{"compound": "Cu4Co5O9", "space_group": "#1", "method": "r2SCAN+U", "volume per atom [Å^3/atom]": 9.8}
{"compound": "CaCu2S2", "space_group": "#164", "method": "r2SCAN", "volume per atom [Å^3/atom]": 17.1}
{"compound": "ordered Ta2.5Nb0.5S2", "space_group": "#39", "method": "r2SCAN+rVV10", "volume per atom [Å^3/atom]": 18.2}
{"compound": "Cu2NiO4", "space_group": "#15", "method": "r2SCAN+U", "volume per atom [Å^3/atom]": 9.7}
{"compound": "LiPt5", "space_group": "P6/mmm", "method": "revPBE", "volume per atom [Å^3/atom]": 18.2}
{"compound": "GaAl3Sb2As2", "space_group": "P-4m2", "method": "PBEsol", "volume per atom [Å^3/atom]": 25.8}
{"compound": "Cs2NiCl6", "space_group": "#225", "method": "PBE", "volume per atom [Å^3/atom]": 31.9}
{"compound": "CaYOF3", "space_group": "#160", "method": "r2SCAN", "volume per atom [Å^3/atom]": 13.2}